Computed values

compound, symmetry, case, theory, "S (600 K, doping 1e+18 cm⁻³) [μV K⁻¹]", "S (600 K, doping 1e+19 cm⁻³) [μV K⁻¹]", "S (600 K, doping 1e+20 cm⁻³) [μV K⁻¹]", "S (600 K, doping 1e+21 cm⁻³) [μV K⁻¹]"
monoclinic HfGe2O6, C2/c, electrons in the conduction band, r2SCAN+SOC, -514, -318, -142, -49
monoclinic ordered Ba0.5Sr0.5CO3, C2/c, electrons in the conduction band, r2SCAN+SOC, -666, -468, -273, -97